Simulation summary

Li4 Ni1 O7 Si2 in Cc by PBE+U => unit cell volume (56 atoms) 578.5 Å³
tantalum niobium boride (Ta2NbB2) in P4/mbm by r2SCAN meta-GGA => unit cell volume (10 atoms) 125.9 Å³, volume per atom 12.59 Å³
Ge1 S3 Sn1 in P21/c by r2SCAN+D3 => unit cell volume (Z = 4) 494.6 Å³
intermetallic CdIn7 in Fm-3m by BLYP => unit cell volume 967.6 Å³, number of atoms in the cell 32, volume per atom 30.24 Å³
indium gallium aluminum oxide (In2GaAlO4) in P-3m1 by MACE-MPA-0 (machine-learned potential) => unit cell volume 103.8 Å³, number of atoms in the cell 8, volume per atom 12.97 Å³
intermetallic Pd5Cu2Au5 in C2/m by r2SCAN meta-GGA => unit cell volume 371.3 Å³, number of atoms in the cell 24
Al3 F4 S4 Sc1 in P3m1 by r2SCAN+D3(BJ) => unit cell volume (12 atoms) 239.2 Å³
Mg2 S1 Se1 in R-3m by DFT (PBEsol) => unit cell volume (hexagonal axes, 12 atoms) 225.5 Å³
sodium lithium selenide (NaLiSe2) in P3m1 by PET-OMat-S (machine-learned potential) => unit cell volume 184.2 Å³, number of atoms in the cell 8
intermetallic NbIr in P4/mmm by HSE06 hybrid DFT => unit cell volume (Z = 1) 31.26 Å³
NaClO3 in P213 by r2SCAN0 => unit cell volume 274.4 Å³, number of atoms in the cell 20, volume per atom 13.72 Å³
Sr2CuAgZn in Cm by r2SCAN meta-GGA => unit cell volume 259.1 Å³, number of formula units Z 2